When NaCoPbO4 in Cmcm is calculated with PBE+U, the unit cell volume is 392.3 Å³ and the number of atoms in the cell is 28.